Calculated properties

When TaLu3O7 (P-1) is calculated with r²SCAN, the calculated least direct gap with spin-orbit coupling is 3.63 eV.